DFT results

Calculations on O24P6VW3 [P1] with r2SCAN+U yield a volume of 13.7 Å³/atom.

Calculations on Sr3GeS4 [Pmn21] with r2SCAN+rVV10 yield a density of 3.65 g/cm³.

With DFT-HSE06, we obtain for a configurationally random alloy of MgxCa1−xCN2 (x = 0.233) [R-3m] a theoretical band gap with spin-orbit coupling of 4.88 eV, a least direct gap at the points calculated of 5.68 eV and a theoretical gap bowing of 0.58 eV.

Calculations on KO4RbU [I4mm] with DFT-r2SCAN yield a mean Bader charge (Rb) of 0.86 e, a mean Bader charge (K) of 0.87 e, a mean Bader charge (U) of 2.96 e and a mean Bader charge (O) of -1.17 e.

With DFT-HSE06, we obtain for Sn on Ge's site next to a vacancy of Ge in zinc-blende SiGe [F-43m] (an ordered alloy) (remark: Sn_Ge–v_Ge(-2) can rearrange into a lower defect; Sn_Ge(0) can rearrange into a lower defect; v_Ge(-3) can rearrange into a lower defect) a binding energy (positive if they attract) (Fermi level at the conduction band's bottom) of 0.20 eV.

Calculations on LiHgI [Cmcm] with r2SCAN+rVV10 yield a field gradient Vzz (I) of 7.56 ×10²¹ V/m² and a field gradient's asymmetry (I) of 0.83.

With r2SCAN with HSE06 band edges, we obtain for an O_F center in rutile F2Mg a transition level above valence band (+3/+2) of 0.07 eV, a transition level below conduction band (+3/+2) of 9.40 eV, a transition level above valence band (0/-1) of 5.16 eV and a transition level below conduction band (0/-1) of 4.32 eV.

With r2SCAN+U, we obtain for Ba5Co5O14 [C2] an energy above hull of 2 meV/atom and a density of 6.06 g/cm³.

Calculations on Sr3FeN3 [Cmcm] (at 600 K) with DFT-r2SCAN yield a lattice thermal conductivity within one 100 nm grain (a) of 1.5 W/(m K), a lattice thermal conductivity within one 100 nm grain (b) of 1.5 W/(m K) and a lattice thermal conductivity within one 100 nm grain (c) of 1.9 W/(m K).

With DFT-r2SCAN, we obtain for AsS3Ta3 [P63/m] a states at the Fermi level of 0.37 per eV per atom.

With DFT-r2SCAN, we obtain for gamma-Rh2Zn11 a root mean square Fermi speed of 0.65 ×10⁶ m/s, a coupling weighted logarithmic mean phonon energy of 12 meV, a coupling weighted root mean square phonon energy of 15 meV, a lambda times mean square phonon energy of 89 meV², a phonon energy below which half of lambda lies of 13 meV and a highest phonon energy of 31 meV.

With DFT-r2SCAN, we obtain for Ti4Nb3 [I4/mmm] an elastic constant (C11) of 189 GPa, an elastic constant (C12) of 98.9 GPa, an elastic constant (C13) of 98.0 GPa, an elastic constant (C33) of 169 GPa, an elastic constant (C44) of 18.8 GPa and an elastic constant (C66) of 29.1 GPa.